Crystal & Space group & Functional & Result \\
\hline
V6RhSi & Pm-3 & r2SCAN meta-GGA & unit-cell volume (8 atoms) 104.6 Å³ \\
tetragonal Cu8Cd15BeIn8S32 & #81 & r2SCANh & unit-cell volume 1457 Å³; number of formula units Z 1; volume per atom 22.77 Å³ \\
rhombohedral RbCa2NpO6 & #146 & r2SCAN meta-GGA & unit-cell volume (hexagonal axes) 490.5 Å³; number of atoms in the cell 30 \\
orthorhombic AgCu5Sb2 & #38 & PET-OMat-S (machine-learned potential) & unit-cell volume 256.9 Å³; number of atoms in the cell 16 \\
triclinic Ag4GeO4 & #2 & r2SCAN meta-GGA & unit-cell volume (36 atoms) 523.8 Å³; volume per atom 14.55 Å³ \\
K3ZnP2H & Cm & r2SCAN meta-GGA & unit-cell volume (14 atoms) 452.1 Å³; volume per atom 32.29 Å³ \\
tetragonal Zn3S2Se & #119 & DFT (PBEsol) & unit-cell volume (12 atoms) 242.2 Å³ \\
Li2Lu2STe3 & C2 & r2SCAN+D3(BJ)-ATM & unit-cell volume 510.8 Å³; number of atoms in the cell 16 \\
orthorhombic HfTi3N4 & #65 & r2SCAN meta-GGA & unit-cell volume 161.1 Å³; number of atoms in the cell 16 \\
chalcopyrite AgAlTe2 & - & DFT (PBE) & unit-cell volume (16 atoms) 501.2 Å³; volume per atom 31.32 Å³ \\
orthorhombic La2Rh2PdSn3 & #38 & PET-MAD-S 1.6 (machine-learned potential) & unit-cell volume 374.2 Å³; number of formula units Z 2 \\
trigonal NbMo2Se2Te4 & #156 & optPBE-vdW & unit-cell volume 235.8 Å³; number of atoms in the cell 9 \\
LaMnCuGa2 & I-4m2 & r2SCAN meta-GGA & unit-cell volume (10 atoms) 193.7 Å³ \\
Cs2Cr2Se3 & P21/m & DFT (PBE) & unit-cell volume 498.5 Å³; number of formula units Z 2 \\
hexagonal CaPt2Zn3 & #191 & DFT (PBEsol) & unit-cell volume 102.3 Å³; number of atoms in the cell 6 \\
monoclinic MnInO(AsO4) & #15 & r2SCAN meta-GGA & unit-cell volume 429.8 Å³; number of formula units Z 4 \\
rhombohedral RbZn4P2Bi & #166 & HSE06 hybrid DFT & unit-cell volume (hexagonal axes, 24 atoms) 572.3 Å³; volume per atom 23.84 Å³ \\
triclinic Ge2SSe & #1 & rVV10 & unit-cell volume 378.9 Å³; number of formula units Z 4; volume per atom 23.68 Å³ \\
NaCl-type TbN & - & optB86b-vdW & unit-cell volume 118.8 Å³; number of formula units Z 4; volume per atom 14.85 Å³ \\
rhombohedral GeSb2STe3 & #160 & DFT-LDA & unit-cell volume (hexagonal axes, 21 atoms) 569.7 Å³ \\
orthorhombic InAl3Sb4 & #38 & BEEF-vdW & unit-cell volume 513.1 Å³; number of formula units Z 2 \\
NaGaSi & P4/nmm & r2SCAN meta-GGA & unit-cell volume 124.3 Å³; number of formula units Z 2 \\
Ag2GeSe2Te & Imm2 & PET-OMAD-S (machine-learned potential) & unit-cell volume (Z = 2) 321.6 Å³ \\
La2Se3 & P-3m1 & r2SCAN+D3(BJ) & unit-cell volume 149.2 Å³; number of formula units Z 1 \\